When Sc₆CoAl₂(10-10) (P-62m) (terminated by Sc over Al) is calculated with r2SCAN meta-GGA, the isotropic surface stress f (tensile positive) is 0.3 N/m.
We ran r2SCAN meta-GGA on the (100) surface of Ba3SrTi4O12 (I4mm) (ending in half a plane of Ti4O8 over Ba3SrO4) and found that its isotropic surface stress f (tensile positive) is 2.4 N/m.
We ran r2SCAN meta-GGA on Li₂AgGe(10-14) (R-3m) (terminated by 2 Li over AgGe) and found that its isotropic surface stress f (tensile positive) is 0.4 N/m.
We ran r2SCAN meta-GGA on the (10-11) surface of SrCu4As2 (R-3m) (ending in Cu over As) and found that its isotropic surface stress f (tensile positive) is 0.4 N/m.
When La₆BiO₁₂(14-50) (R-3) (terminated by 2 O over La₆BiO₈) is calculated with r2SCAN meta-GGA, the isotropic surface stress f (tensile positive) is 0.6 N/m.
We ran r2SCAN+rVV10 on the (11-20) surface of AgInTeSe (R3m) (ending in AgInTeSe over AgInTeSe) and found that its isotropic surface stress f (tensile positive) is 0.8 N/m.
When the (110) surface of AgNi(CO3)2 (C2/c) (ending in half a plane of O over half a plane of O and C) is calculated with r2SCAN+U, the isotropic surface stress f (tensile positive) is 1.7 N/m.
We ran r2SCAN meta-GGA on the (001) surface of CoGa5 (I4/mcm) (ending in half a plane of Ga over 2 Ga) and found that its isotropic surface stress f (tensile positive) is 1.6 N/m.
We ran r2SCAN+rVV10 on the (10-14) surface of Y2BiSb (R-3m) (ending in Y2BiSb over Y2BiSb) and found that its isotropic surface stress f (tensile positive) is 1.1 N/m.
When GdTiO₃(001) (Pnma) (terminated by 2 O over O) is calculated with r2SCAN meta-GGA, the isotropic surface stress f (tensile positive) is 3.7 N/m.
When K₄Ti₃S₁₄(10-1) (C2/c) (terminated by S over K) is calculated with r2SCAN meta-GGA, the isotropic surface stress f (tensile positive) is 0.2 N/m.
We ran r2SCAN meta-GGA on tetragonal germanium phosphide(100) (terminated by GeP over GeP) and found that its isotropic surface stress f (tensile positive) is -3.1 N/m.